Computed values

With PBEsol+DMFT, we obtain for a (110) film of Fe2Ge (about 11 Å thick) an electronic heat capacity coefficient γ of 87.09 mJ/(mol K²). With PBEsol+DMFT, we obtain for VPt2SSe5 in P3m1 an electronic heat capacity coefficient γ of 70.236 mJ/(mol K²). Calculations on tetragonal LaCoAs in #109 with PBEsol+DMFT yield an electronic heat capacity coefficient γ of 13.689 mJ/(mol K²). With PBEsol+DMFT, we obtain for tetragonal Ni$_8$P(100) in #139 (10.9 Å thin film) an electronic heat capacity coefficient γ of 86.328 mJ/(mol K²). With PBEsol+DMFT, we obtain for rhombohedral Nb$_2$Co$_3$Zn$_2$(0001) in #166 (12.6 Å thin film) an electronic heat capacity coefficient γ of 14.693 mJ/(mol K²). With PBEsol+DMFT, we obtain for orthorhombic NbPt$_2$ in #71 an electronic heat capacity coefficient γ of 4.008 mJ/(mol K²). Calculations on Ta4Cr3WN4 in I4mm with PBEsol+DMFT yield an electronic heat capacity coefficient γ of 10.82 mJ/(mol K²). With PBEsol+DMFT, we obtain for cubic BaCoIn$_3$ in #221 (in the BaRuIn$_3$ lattice) an electronic heat capacity coefficient γ of 8.440 mJ/(mol K²).